Crystal; Symmetry; Case; measured; Functional; Result
FeCoSi; Pnma; j: 1.0, double counting: fixed, kelvin: 600; -; r2SCAN+DMFT at 600 K with J = 1 eV and a fixed double counting, paramagnetic; "paramagnet's gap by DMFT 0.0 eV; largest instantaneous local moment along one axis by DMFT 2.04 μB"
orthorhombic Ba1 Ge1 Ni2; Pmmn, orthorhombic; -; -; PBEsol+DMFT at 600 K with a fixed double counting, paramagnetic; "paramagnet's gap by DMFT 0.0 eV; mass enhancement by DMFT 1.24; electronic heat capacity coefficient γ by DMFT, per formula unit 5.7 mJ/(mol K²); largest instantaneous local moment along one axis by DMFT 0.95 μB; paramagnet's largest lasting local moment along one axis by DMFT 0.06 μB"
hexagonal Ge1 Pd2 V1; P6₃/mmc, hexagonal; double counting: fixed, bands: pbesol, kelvin: 600; -; PBEsol+DMFT at 600 K with a fixed double counting, paramagnetic; "paramagnet's gap by DMFT 0.0 eV; paramagnet's largest lasting local moment along one axis by DMFT 2.60 μB; largest instantaneous local moment along one axis by DMFT 2.99 μB"
FeCo4; I4/m; -; -; r2SCAN+DMFT at 600 K with a fixed double counting, paramagnetic; "paramagnet's gap by DMFT 0.0 eV; largest instantaneous local moment along one axis by DMFT 2.58 μB; paramagnet's largest lasting local moment along one axis by DMFT 2.23 μB"
full-Heusler Co₂MnSi; -; -; band gap 0 eV (full-Heusler, metallic, no gap); r2SCAN+DMFT at 600 K with a fixed double counting, paramagnetic; "paramagnet's gap by DMFT 0.0 eV; largest instantaneous local moment along one axis by DMFT 3.45 μB; lasting local moment by DMFT 3.23 μB"
tetragonal Al1 Fe2 Re1; P4/mmm, tetragonal; j: 0.41, double counting: fixed, bands: pbesol, kelvin: 600; -; PBEsol+DMFT at 600 K with J = 0.41 eV and a fixed double counting, paramagnetic; "paramagnet's gap by DMFT 0.0 eV; mass enhancement by DMFT 1.61; electronic heat capacity coefficient γ by DMFT, per formula unit 25.7 mJ/(mol K²); paramagnet's largest lasting local moment along one axis by DMFT 0.50 μB; largest instantaneous local moment along one axis by DMFT 1.66 μB"
Co5Cu3Be6; P4/mmm; double counting: fixed, bands: r2scan, kelvin: 600; -; r2SCAN+DMFT at 600 K with a fixed double counting, paramagnetic; "paramagnet's gap by DMFT 0.0 eV; paramagnet's largest lasting local moment along one axis by DMFT 0.92 μB; largest instantaneous local moment along one axis by DMFT 1.58 μB"
orthorhombic Ba1 Co1 N1; Cmcm, orthorhombic; double counting: fixed, bands: pbesol, kelvin: 600; -; PBEsol+DMFT at 600 K with a fixed double counting, paramagnetic; "paramagnet's gap by DMFT 0.0 eV; mass enhancement by DMFT 2.64; electronic heat capacity coefficient γ by DMFT, per formula unit 25.0 mJ/(mol K²); paramagnet's largest lasting local moment along one axis by DMFT 0.91 μB; largest instantaneous local moment along one axis by DMFT 1.64 μB"